Computed values

## orthorhombic CaTiO3 (space group Pnma), O 1s core level
DFT-HSE06 results
binding energy from the valence band top: 526.04 eV

## LiBF₄·H₂O (space group No. 52), 1s core orbital of boron, reference: ZrB2, in space group 191
DFT-r2SCAN results
binding energy from the valence band top: 190.97 eV
binding energy shift: 3.07 eV
initial state part of the shift: -1.44 eV
screening part of the shift: 4.51 eV

## ordered In₀.₂₅Al₀.₇₅P (space group No. 215), 2p core orbital of aluminum, reference: aluminium, in space group 225
DFT-r2SCAN results
binding energy from the valence band top: 72.53 eV
binding energy shift: -0.17 eV
initial state part of the shift: -0.96 eV
screening part of the shift: 0.80 eV

## α-BiNbO₄, 4f core orbital of bismuth, reference: bismuth, in space group 166
DFT-r2SCAN results
binding energy from the valence band top: 157.01 eV
binding energy shift: 0.01 eV
initial state part of the shift: -1.27 eV
screening part of the shift: 1.27 eV

## rocksalt CrN (space group No. 225), 1s core orbital of nitrogen, reference: TiN, in space group 225
DFT-r2SCAN results
binding energy from the valence band top: 396.31 eV
binding energy shift: -0.86 eV
initial state part of the shift: -1.06 eV
screening part of the shift: 0.20 eV

## CuMoO₄-III (space group No. 2), 3d5/2 core orbital of molybdenum
DFT-HSE06 results
binding energy from the valence band top: 228.67 eV

## ordered Sn₀.₇₅Ge₀.₂₅O₂ (space group No. 71), 3d core orbital of germanium, reference: germanium, in space group 227
DFT-r2SCAN results
binding energy from the valence band top: 29.46 eV
binding energy shift: 0.10 eV
initial state part of the shift: -0.82 eV
screening part of the shift: 0.92 eV

## Ag2SeO4 (space group Fddd), Se 3d5/2 core level
DFT-HSE06 results
binding energy from the valence band top: 57.26 eV

## alpha-SrTa₂O₆, 1s core orbital of oxygen, reference: IrO2, in space group 136
DFT-r2SCAN results
binding energy from the valence band top: 527.75 eV
binding energy shift: -2.25 eV
initial state part of the shift: -3.74 eV
screening part of the shift: 1.50 eV

## zinc-blende BeS (space group F-43m), Be 1s core level
DFT-HSE06 results
binding energy from the valence band top: 111.23 eV

## Sr₂PtIrO₆ (space group No. 12), 4f core orbital of platinum, reference: platinum, in space group 225
DFT-r2SCAN results
binding energy from the valence band top: 71.96 eV
binding energy shift: 0.89 eV
initial state part of the shift: -0.01 eV
screening part of the shift: 0.90 eV

## rocksalt CaO (space group No. 225), 1s core orbital of oxygen
DFT-HSE06 results
binding energy from the valence band top: 525.99 eV